Computed values

Calculations on BeZnSe₂ (space group I-42d) with r2SCAN (remark: doubtful: two programs disagree under PBEsol) yield a lattice thermal conductivity parallel to c (300 K) of 16.89 W m⁻¹ K⁻¹.
With r²SCAN+U, we obtain for SrMn₄O₈ (space group C2/m) (at T = 600 K) a 50% quantile of the κL-weighted phonon frequency distribution of 127 cm-1 and a 90% quantile of the κL-weighted phonon frequency distribution of 353 cm-1.
With r2SCAN, we obtain for NbRuCoAl (space group Pmmm) a D(E) averaged from about 0.2 eV below to about 0.2 eV above EF of 0.400 states/eV per atom, a Fermi-surface average of vF of 4.269 10⁵ m/s, a spin polarisation near the Fermi level of 82.76 %, a modulus of rigidity (Hill average) of 104.8 GPa, a Hill-averaged Young's modulus of 269.5 GPa and a highest spin magnetic moment among all atomic sites of 1.273 Bohr magnetons.
With r²SCAN-L, we obtain for TiTa₂Si₂C₅ (space group P3m1) a calculated band gap of 0.00 eV.
Calculations on the Ag(111)–single-layer Sb₂Te₃ interface with r²SCAN+rVV10 with HSE06 band edges (remark: this method failed a lab check: a barrier's change between two contacts, against spectra) yield a Schottky barrier height for electrons of -0.287 eV and a Schottky barrier height for holes of 1.021 eV.
Calculations on Sn3Sb (space group C222) with r²SCAN+rVV10 yield an EFG tensor eigenvalue Vzz for Sb of 8.48 ×10²¹ V/m², an EFG asymmetry parameter η at the Sb site of 0.13, a size of the Sb NMR quadrupolar coupling CQ of 111 MHz and a max. NQR freq. (Sb) of 33.3 MHz.
Calculations on a TiSi/Si(111) Schottky contact, with segregated Te with r2SCAN yield an interfacial energy of 1.42 J m⁻².
Calculations on Er₂CuB₄O₁₀ (space group P2₁/c) with HSE06 (remark: 4f moments left out) yield a max abs(m) in Cu atomic spheres of 0.75 Bohr magnetons.
With r²SCAN + spin-orbit coupling, we obtain for CaAu₂GeSe₄ (space group I222) (remark: The undoped crystal's own electrons and holes change the coefficient by 10 μV/K or more up to 10¹⁸ per cm³ at 900 K, and the second set's often at heavier doping and lower temperature too. Those values hang on the gap, and on giving electrons and holes the same relaxation time. r2SCAN usually makes a gap too narrow. HSE06 gives these bands a gap of 1.52 eV) an intrinsic Seebeck coefficient at 600 K of -159 μV K⁻¹ and an intrinsic Seebeck coefficient at 900 K of -94 μV K⁻¹.
Calculations on TlSe-type In₀.₅Ga₀.₅Te ([100] axis strained uniaxially by +2%) with HSE06 yield a calculated minimum vertical band gap of 0.287 eV.
With r²SCAN+rVV10, we obtain for P4mm PbTiO3(100) on Fm-3m CaF2(110) a work of separation (WoS) of 1.33 J m⁻², a minimum atom–atom distance between film and substrate of 2.09 Å and an interfacial dipole energy of 1.09 eV.
With r²SCAN+rVV10, we obtain for Sn5SbTe4 (space group I4/m) a bandgap calculated with spin–orbit coupling (SOC) of 0.00 eV.
Calculations on ThCoSb (space group F-43m) with r2SCAN yield an E_form of -0.69 eV per atom.
Calculations on Ag2TiF7 (space group C2/c) with r2SCAN yield an energy above hull (E_hull) of 33 meV atom⁻¹, a cohesion energy of 4.10 eV per atom and a ρ of 5.13 g/cm3.
With r2SCAN, we obtain for Rb₂EuP₂O₇ (space group C2/c) an energy above hull (E_hull) of 0.0 meV atom⁻¹, a cohesion energy of 5.22 eV per atom and a ρ of 4.23 g/cm3.
With rVV10, we obtain for C₃H₆N₈ (space group P-1) (remark: doubtful) an average electron effective mass of 4.27 m0.
Calculations on KBiHgF₆ (space group P-31c) with r2SCAN yield an effective mass of conduction electrons within the a–b plane of 11 m0 and an electron effective mass along c of 3.4 m0.
Calculations on N_{O} in Sr₃ZnPdO₆ (space group R-3c) with r²SCAN with HSE06 band edges yield a ZPL energy for hole capture by the -1 charge state of 2.15 eV, an E_rel (h⁺ capture at q = -1) of 0.68 eV, a mean energy of the phonons coupled to hole capture by a centre of charge -1 of 47 meV, a HR factor S, lower limit (h⁺ capture, charge state -1) of 14.5, a classical barrier ΔEb for non-radiative hole capture in the -1 charge state of 0.80 eV and a peak photon energy emitted if hole capture by the -1 charge state is radiative of 1.47 eV.
With r²SCAN+U, we obtain for Ca₂AgCuF₈ (space group P-1) an energy above hull (E_hull) of 37 meV atom⁻¹ and a ρ of 4.22 g/cm3.
With PBE0, we obtain for As on Si's site next to C on O's site in alpha-quartz SiO2 (space group P3221) (remark: As_Si–C_O can rearrange into a lower defect; the host may rearrange around As_Si–C_O(+2)) a complex binding energy (positive if bound) for As_{Si}⁺ + C_{O}⁺ ⇌ (As_{Si}–C_{O})²⁺ of 1.19 eV.
Calculations on Sr₂GeF₈ (space group C2/m) with r2SCAN yield an electron effective mass for density of states calculations of 0.69 m0, an effective density of states in the conduction band at 300 K of 1.4e+19 cm^-3, a spacing of the two lowest CBs of 3.23 eV, an effective hole mass of 3.5 m0, a m*_DOS,h of 12 m0 and a valence-band effective DOS at 300 K of 1e+21 cm^-3.
Calculations on amorphous W₇₃Ni₂₇ alloy (at.%) with r2SCAN (remark: a learned potential made the glass; some cells are partly ordered) yield a mass density of 16.9 g/cm3.
With r2SCAN, we obtain for YSbF₈(001) surface (space group P2₁/m) (terminated by a half layer of F, with a half layer of F and Sb beneath) a calculated energy gap at the surface of 4.77 eV.
With r²SCAN+rVV10 with HSE06 band edges, we obtain for V_{Cd} in CdInAsS (space group R3m) (in the growth environment that most promotes this defect) (remark: further charges may be stable) a midgap formation energy of 1.97 eV.